First-principles data

MnFe$_3$Al$_2$(110) (space group Cmmm, #65), terminated by half a plane of Fe, with Al, Fe and Mn beneath / r2SCAN / average surface stress (f$_{xx}$ + f$_{yy}$)/2 (positive in tension): 2.0 N/m
Pd$_6$Cu$_2$Au (space group P4$_2$/mnm, #136) / PBEsol+DMFT at 600 K with a fixed double counting, paramagnetic / paramagnetic DMFT band gap: 0.0 eV / effective mass enhancement from dynamical mean-field theory: 1.11 / DMFT Sommerfeld coefficient C$_{el}$/T per formula unit: 17.4 mJ/(mol K²) / max. local √⟨m_z²⟩ (DMFT): 0.66 μ_B / max. long-lived local moment m$_z$ (DMFT, PM phase): 0.08 μ_B
NaYAs$_2$O$_7$ (space group C2, #5) / r2SCAN + SOC / hole-band spin splitting: 1 meV / conduction band spin-splitting energy: 0.00 meV
ZrTaC$_2$ (space group R$\bar{3}$m, #166), neutral C monovacancy (VC) / r2SCAN / total magnetic moment change ΔM upon vacancy formation: 0.00 μ_B
CsNb$_2$PS$_{10}$ (space group Pc, #7) / r2SCAN+rVV10 / energy above the ground-state hull: 0.0 meV atom⁻¹ / E$_{coh}$: 4.36 eV atom⁻¹ / ρ: 3.27 g/cc
Pt$_3$Zn$_2$Al (space group P$\bar{3}$m1, #164) / r2SCAN / dip position in the reflection spectrum: 420 nm / reflectance at the local minimum of the reflection spectrum: 37 %
MnNi$_6$Zn (space group P4/mmm, #123) / r2SCAN / bulk modulus: 192 GPa
filled skutterudite LaOs$_4$P$_{12}$ (space group Im$\bar{3}$, #204) / r2SCAN / principal EFG component V$_{zz}$ at the La site: 0.00 ×10²¹ V/m² / principal EFG component V$_{zz}$ at the P site: -5.75 ×10²¹ V/m² / P quadrupolar asymmetry parameter η$_Q$: 0.56
Ge5C (space group I-4m2) / PET-OMAD-S (machine-learned potential) / V/N: 18.7 Å³/atom
marcasite-type FeSe2 (space group Pnnm), Fe vacancy / r2SCAN with HSE06 band edges (remark: further charges may be stable) / emission FWHM at room temperature for electron capture in charge state 0: 0.20 eV
CaAg$_2$C$_2$O$_6$ (space group P$\bar{3}$, #147) / SCAN / average electron effective mass: 0.65 mₑ
Ag$_4$GeO$_5$ (space group I4, #79) / r2SCAN / O 2p PDOS per atom integrated over occupied states: 5.0 / occupied O 2p band center relative to the valence band maximum: -3.47 eV
Hf$_5$Al$_2$C$_3$ (space group R$\bar{3}$m, #166) / r2SCAN / product of resistivity and electron mean free path along the least favourable axis: 79.0 ×10⁻¹⁶ Ω m²
BeGeAsP (space group I2$_1$2$_1$2$_1$, #24), at 600 kelvin / r2SCAN / phonon thermal conductivity: 21 W m-1 K-1 / lattice thermal conductivity without isotope scattering: 22 W m-1 K-1 / phonon thermal conductivity for a grain size of 100 nm: 8.3 W m-1 K-1 / lattice thermal diffusivity (D$_{lat}$): 9.8 mm²/s / heat capacity at constant volume (C$_v$): 2.11 MJ/(m³ K) / heat-capacity-weighted anharmonic phonon linewidth as a percentage of frequency: 0.78
Cs2KSnBr6 (space group I4/m) / r2SCAN+rVV10 / average electron effective mass: 3.80 mₑ
NaCuRhCl6 (space group C2/c) / r2SCAN+U / enthalpy of formation: -1.06 eV atom⁻¹
Mg3Fe4Pd6ZnAl6 (space group P4/mmm) / r2SCAN / max. atomic moment: 2.22 μ_B / volume magnetization μ$_{0M}$: 0.00 T / abs((N_↑ − N_↓)/(N_↑ + N_↓)) at E$_F$: 0.00 % / ferromagnetic stabilization energy relative to the lowest competing magnetic order: -40.9 meV per magnetic atom
TiCr$_5$Ga$_2$ (space group P$\bar{4}$m2, #115), at 600 kelvin / r2SCAN / frequency ω at which the normalized cumulative κ$_L$ reaches 50%: 111 1/cm / frequency ω at which the normalized cumulative κ$_L$ reaches 90%: 206 1/cm
MgPd$_7$As$_2$Te$_2$ (space group I4/mmm, #139) / r2SCAN / mean Bader charge on magnesium atoms: 1.62 e / mean Bader charge on palladium atoms: -0.31 e / mean Bader charge on arsenic atoms: 0.18 e / mean Bader charge on tellurium atoms: 0.11 e
LaY5In6 (space group Immm) / r2SCAN / V/N: 27.2 Å³/atom
CeAc$_2$UO$_8$ (space group P2/m, #10) / r2SCAN / energy above the ground-state hull: 39 meV atom⁻¹ / E$_{coh}$: 6.87 eV atom⁻¹ / ρ: 8.86 g/cc / SOC-corrected formation energy: -3.622 eV atom⁻¹
Hf$_2$GaC(11$\bar{2}$0) (space group P6$_3$/mmc, #194), 6.5 Å thick / PBEsol / work function: 3.29 eV
C$_{14}$H$_{20}$Br$_2$O$_2$ (space group P2$_1$/c, #14) / r2SCAN+rVV10 / Br quadrupolar coupling constant C$_Q$ (absolute value): 571 MHz / highest Br NQR frequency: 286 MHz
Pd4SiGe3 (space group Pmm2) / PBEsol / enthalpy of formation: 0.37 eV atom⁻¹